Calculated properties

## KSbB2O6 (space group Cc)
r2SCAN results
magnitude of the Sb quadrupole coupling constant: 93.7 MHz
highest nuclear quadrupole resonance frequency of antimony: 25.1 MHz

## SrAlSi5O2N7 (space group P1), (010) surface
r2SCAN results
specific surface energy: 1.79 J m-2

## Ti2MnCu (space group Fm-3m)
r2SCAN results
total magnetic moment per atom: 0.00 μB per atom

## Zr4VZn3 (space group P4/mmm)
r2SCAN results
d(log moment)/d(log volume): 0.82
B: 112 GPa

## YFe2GeSi (space group I4mm)
r2SCAN results
imaginary dielectric function ε_2 (interband only) at 0.5 eV: 37
imaginary dielectric function ε_2 (interband only) at 0.75 eV: 32
imaginary dielectric function ε_2 (interband only) at 1 eV: 27
imaginary dielectric function ε_2 (interband only) at 1.25 eV: 23
imaginary dielectric function ε_2 (interband only) at 1.5 eV: 21
imaginary dielectric function ε_2 (interband only) at 2 eV: 16

## YWB4 (space group Pbam)
r2SCAN results
B_0: 229 GPa

## fluorite-type germanium(IV) oxide
RPA@r2SCAN results
formation energy: -1.10 eV atom⁻¹
experimental value: GeO2 (phase not stated): formation enthalpy = -580 kJ/mol (298 K)

## Sr5OSe4 (space group I4)
r2SCAN+rVV10 results
K/μ: 1.51
P-wave velocity V_P: 4.40 km s⁻¹
transverse speed of sound: 2.61 km s⁻¹
average speed of sound: 2.89 km s⁻¹
characteristic Debye temperature Θ: 283 K
minimum lattice contribution to the thermal conductivity: 0.58 W/(m K)

## Ca2Mn2Ge2N (space group C2/m)
r2SCAN results
Drude plasma energy ħΩ_p: 2.20 eV
root-mean-square Fermi velocity: 3.70 ×10⁵ m/s
resistivity–mean free path product (ρλ): 39.6 ×10⁻¹⁶ Ω m²
lowest Drude plasma frequency: 1.34 eV
plasma frequency along the direction where it is highest: 3.29 eV
ρ × λ (best axis): 19.9 ×10⁻¹⁶ Ω m²

## SrB2O4 (strontium metaborate) (space group Cccm)
B3LYP results
lowest zone-center optical phonon frequency (negative if imaginary): 52.46 1/cm

## Cu2CdSiTe2S2 (space group Fmm2)
r2SCAN shifted to the HSE06 gap results
calculated offset of the absorption onset above the band gap: 0.31 eV
E_onset (direct absorption, α = 10/μm): 2.73 eV
coefficient of direct absorption for 589 nm light: 5.4 per μm
maximum theoretical PV efficiency for a 0.5-micrometer-thick absorber (direct absorption only): 24.5 %

## Cs3KZn2Cl8 (space group P-3m1)
r2SCAN+rVV10 shifted to the HSE06 gap results
real part of the refractive index at 589 nm with the electric field perpendicular to c: 1.63
n (E ∥ c, λ = 589 nm): 1.66

## Hf2Se3 (space group Cc)
r2SCAN, quasi-harmonic to first order results
r2SCAN-calculated average linear thermal expansivity at T = 300 K: 10.3 ×10⁻⁶ K⁻¹
mean α_L (r²SCAN, 300–1000 K): 10.7 ×10⁻⁶ K⁻¹
average Grüneisen parameter at 300 K (r2SCAN): 1.29
(∂P/∂T)_V at 300 K (r2SCAN): 2.27 MPa/K

## (AsF3)(BF3) (space group P-1)
r2SCAN+rVV10 results
cell volume per atom: 14.3 A^3/atom

## SnGe3Br8 (space group R-3m)
r2SCAN+rVV10 results
calculated direct band gap: 2.25 eV
calculated fundamental gap including spin–orbit effects: 2.10 eV

## CePu3P4 (space group Cmmm)
r2SCAN results
shortest Pu–P distance: 2.86 Å
shortest Ce–P distance: 2.90 Å

## Zr2TeS3 (space group C2/m), at 300 K
r2SCAN+rVV10 results
κ_L,a: 2.1 W/(m K)
phonon thermal conductivity along b: 9.0 W/(m K)
lattice thermal conductivity along the c axis: 5.9 W/(m K)

## Ba3In2O6 (space group I4/mmm)
r2SCAN results
most intense Raman peak: 559 1/cm
percent area of the most intense Raman band: 45
scattering efficiency of the most intense Raman band: 210 ×10⁻⁹ per cm per sr
spectrally integrated Raman efficiency (all bands): 470 ×10⁻⁹ per cm per sr
mean ε_∞: 4.25

## MgPd4Sn2 (space group R-3m)
r2SCAN results
average Bader volume of Mg: 5.3 Å3
average Bader volume of Pd: 20.9 Å3
average Bader volume of Sn: 18.3 Å3

## V3W2Al (space group P4/mmm), neutral V-on-Al antisite, 24-atom cell
r2SCAN results
average outward relaxation of the first-neighbor shell around the defect: -0.011 Å
max. displacement of host atoms: 0.079 Å

## ZrTe (zirconium monotelluride) (space group F-43m)
PBEsol results
DOS within ~0.2 eV of E_F: 1.766 states/eV per atom
⟨v_F⟩: 2.229 10⁵ m/s
energy difference ΔE with respect to the I41md phase: 952.5 meV atom⁻¹

## Cd4MnTe5 (space group I-4)
r2SCAN+rVV10 shifted to the HSE06 gap results
zero-frequency electronic refractive index: 2.65
high-frequency dielectric constant: 7.01
index of refraction at 589 nm: 3.05
long-wavelength birefringence: 0.001
birefringence at 589 nm: 0.010
E_onset (direct absorption, α = 1/μm): 1.96 eV

## Zr2RuZn3 (space group R-3m)
r2SCAN results
hyperbolic window width: 0.00 eV
interband ε_2 averaged over 800–2500 nm: 41

## C3H6N2O4 (space group P21/c)
r2SCAN+SOC results
valence-band spin splitting Δ_v: 0.00 meV
valence-band linear Rashba/Dresselhaus spin-splitting coefficient: 0.00 eV Å
spin-orbit-induced spin splitting in the conduction band: 0.00 meV
spin-splitting coefficient α for conduction electrons: 0.00 eV Å

## CsPbSb (space group P3m1), temperature: 600, bands: hse06, carriers: holes, doping: 19
strained cells' stresses (r2SCAN+rVV10) results
longitudinal modulus used as AMSET input: 36 GPa

## Ba2TlPb (space group P21/m)
r2SCAN results
avg. Bader charge (Ba): 1.20 e
avg. Bader charge (Tl): -1.02 e
avg. Bader charge (Pb): -1.38 e

## C2/c SrGa4O7(100) on Pna21 BeSiN2(100)
r2SCAN+rVV10 with HSE06 band edges results
VBO (SrGa4O7 − BeSiN2): 0.709 eV
CBO (SrGa4O7 − BeSiN2): -1.42 eV

## BaSeI (space group Immm)
HSE06 results
formation energy: -1.84 eV atom⁻¹

## Zr5InSb2 (space group I4/mcm)
r2SCAN results
DOS(E_F) (with SOC): 0.56 per eV per atom

## α-PbO2-type manganous fluoride
r2SCAN+U results
formation energy: -2.95 eV atom⁻¹
experimental value: MnF2 (P42/mnm): formation enthalpy = -795 kJ/mol (single crystal, 298 K)

## RbAlSiO4 (space group Pna21), holes
HSE06+SOC results
peak thermoelectric power factor per relaxation time at 300 K: 10 ×10¹⁰ W/(m K² s)
peak thermoelectric power factor per relaxation time at 600 K: 16 ×10¹⁰ W/(m K² s)
peak thermoelectric power factor per relaxation time at 900 K: 18 ×10¹⁰ W/(m K² s)

## warwickite MgScO(BO3), holes
HSE06+SOC results
absolute Seebeck coefficient S(T = 600 K) at doping level N = 1e+18 cm⁻³: 762 uV/K
absolute Seebeck coefficient S(T = 600 K) at doping level N = 1e+19 cm⁻³: 564 uV/K
absolute Seebeck coefficient S(T = 600 K) at doping level N = 1e+20 cm⁻³: 366 uV/K
absolute Seebeck coefficient S(T = 600 K) at doping level N = 1e+21 cm⁻³: 172 uV/K